Computed values

We ran r²SCAN+rVV10 on silver manganese telluride (AgMnTe<sub>3</sub>) [C2/c] and found that its states at the Fermi level per eV per atom of its element (Ag 4d) is 0.052, its states at the Fermi level per eV per atom of its element (Mn 3d) is 0.33, its states at the Fermi level per eV per atom of its element (Te 5s) is 0.018 and its states at the Fermi level per eV per atom of its element (Te 5p) is 0.50.
When Mg<sub>5</sub>MnAu<sub>6</sub> intermetallic [Immm] is calculated with DFT (r2SCAN), the states at the Fermi level per eV per atom of its element (Mn 3d) is 0.38 and the states at the Fermi level per eV per atom of its element (Au 5d) is 0.049.